According to r²SCAN, Ir2TiSr6O12 (space group C2/m) has a volume dependence of the magnetic moment, ∂ln m/∂ln V of 0.12.

At the r2SCAN and r2SCAN+rVV10 level, HgAg2SiSe3S (space group Cm) shows an electronic contribution to the dielectric constant of 8.11, a lattice contribution to the static dielectric constant of 6.25, a n of 2.85, a double refraction of 0.263, a reflectance in the transparent region below the gap of 0.231 and an electronic polarizability of 32.6 Å³ per formula unit.

At the r2SCAN+U level, Co2SiO4 (space group Pnma) (600 K) shows a single-grain lattice thermal conductivity κl (a axis, 100 nm grain) of 1.8 W m-1 K-1, a lattice thermal conductivity along the b axis within a single 100 nm grain of 3.0 W m-1 K-1 and a c-axis lattice thermal conductivity of a single 100 nm grain of 3.2 W m-1 K-1.

According to r²SCAN, Sc11Ge10 (space group I4/mmm) (300 K) has a 50% thermal conductivity accumulation frequency at 100 nm grain size of 53 1/cm and a 90% thermal conductivity accumulation frequency at 100 nm grain size of 149 1/cm.

At the r²SCAN level, beta-NaFeO2-type InLiS2 shows a vibrational frequency with the highest IR intensity of 312 1/cm, an IIR of the strongest band of 201 km/mol, a total intensity of the IR-active modes of 1344 km/mol and a highest polar longitudinal optical phonon frequency of 410 1/cm.

At the r²SCAN level, InBaGe2 (space group Pnma) shows a n(Ge 4s) per atom summed over filled states of 1.5, an occupied Ge 4s band center relative to the Fermi level of -8.23 eV, a n(Ge 4p) per atom summed over filled states of 3.1 and an occupied Ge 4p band center relative to the Fermi level of -2.58 eV.

According to r²SCAN, VNi6Ir2 (space group C2/m) has an unsigned on-site spin magnetic moment (V, w/ SOC) of 0.34 μB, an unsigned on-site spin magnetic moment (Ni, w/ SOC) of 0.62 μB, an unsigned on-site spin magnetic moment (Ir, w/ SOC) of 0.29 μB and a net spin magnetisation including spin-orbit coupling of 3.61 μB per formula unit.

According to r2SCAN with HSE06 band edges, a Ni-on-Mg substitution in Mg2Si2As3P (space group C2) has a no-phonon line energy for hole trapping by the defect in charge state -1 of 1.15 eV, a relaxation energy for hole capture in charge state -1 of 0.15 eV, a mean phonon energy Eph for capture of a hole by the -1 charge state of 28 meV, a Huang–Rhys factor (lower bound) for hole capture in the -1 charge state of 5.5, a ΔEb (classical, nonradiative hole capture, q = -1) of 1.64 eV and an Eem (radiative h⁺ capture, initial charge -1) of 1.00 eV.

According to r2SCAN with HSE06 band edges, a Li-on-Sr substitution in Cu2Sr4O7 (space group P21/c) (position 4e, fractional coordinates 0.29, 0.22, 0.21, with the crystal's decomposition phases as atomic reservoirs) has a defect formation energy ΔHD,q (q = +1, EF = EV) of 1.64 eV and a defect formation energy ΔHD,q (q = -1, EF = EV) of 2.95 eV.

At the r2SCAN+rVV10 level, SnTe (space group Cmcm) shows an interband ε2 at 3 eV of 15 and an interband ε2 at 5 eV of 5.3.

At the r²SCAN level, SnNiMg6 (space group P42cm) shows a resistivity–mean free path product along the worst axis of 37.5 ×10⁻¹⁶ Ω m².

According to r2SCAN+rVV10, C13H10BrClN2PdS (space group P-1) has a n(C 2p) per atom summed over filled states of 2.8, a barycentre of the filled part of the C 2p band referenced to the valence band edge Ev of -4.99 eV, a n(S 3p) per atom summed over filled states of 3.9, a barycentre of the filled part of the S 3p band referenced to the valence band edge Ev of -3.72 eV, a n(Br 4p) per atom summed over filled states of 5.5 and a barycentre of the filled part of the Br 4p band referenced to the valence band edge Ev of -1.44 eV.

At the mTASK level, Al4Ga3As7 (space group I-4m2) shows a hole effective mass (harmonic mean over directions) of 0.247 m_e.

According to r²SCAN, Al2GaP3 (space group Cc) (-2% uniaxial strain parallel to [100]) has a conduction-band effective mass of 0.34 m_e.

At the r2SCAN+rVV10 level, MgC20N2F28 (space group P-1) shows a magnitude of the N quadrupole coupling constant of 5.60 MHz and a highest ν_NQR(N) of 5.42 MHz.

At the HSE06 level, AlLuO3 perovskite shows a net magnetization of 0.00 μB per atom.

At the r²SCAN level, Ac2Si2S7 (space group P-1) shows a volume per atom of 24.3 Å^3/atom.

At the r2SCAN+rVV10 level, C12H8N2O4Pd (space group P21/c) shows a conduction-band effective mass of 2.70 m_e.

At the r²SCAN level, KHSeO3 (space group P-1) shows a stiffness matrix element C44 of 14.6 GPa, a stiffness matrix element C55 of 17.6 GPa, a stiffness matrix element C66 of 16.0 GPa, a stiffness matrix element C14 of 1.2 GPa, a stiffness matrix element C15 of 0.8 GPa and a stiffness matrix element C16 of 2.6 GPa.

At the HSEsol level, SnCdCu2Te2Se2 (space group Fmm2) shows a net magnetization of 0.00 μB per atom.

According to r2SCAN+U, orthorhombic Ni3As2O8 has a root-mean-square displacement of Ni along one axis at 298 K of 0.067 Å, a root-mean-square displacement of As along one axis at 298 K of 0.057 Å and a root-mean-square displacement of O along one axis at 298 K of 0.075 Å.

According to r²SCAN, Sn4Au3PtBa2 (space group P-4m2) has a mean atoms-in-molecules (AIM) charge on Ba of 1.33 e, a mean atoms-in-molecules (AIM) charge on Pt of -1.06 e, a mean atoms-in-molecules (AIM) charge on Au of -1.00 e and a mean atoms-in-molecules (AIM) charge on Sn of 0.36 e.

At the r²SCAN level, Zn3Pd4CaSr2 (space group P-4m2) shows a n(Pd 4d) per atom summed over filled states of 9.7, an occupied Pd 4d band center relative to the Fermi level of -3.07 eV, a n(Zn 3d) per atom summed over filled states of 10 and an occupied Zn 3d band center relative to the Fermi level of -7.34 eV.

According to r2SCAN+U, Mg14CoMnO16 (space group P4/mmm) (at 300 K) has a 50% thermal conductivity accumulation frequency at 100 nm grain size of 165 1/cm and a 90% thermal conductivity accumulation frequency at 100 nm grain size of 375 1/cm.